Y3SbP2 [P-3m1, No. 164] / DFT (r2SCAN) / N(EF) with SOC: 0.16 per eV per atom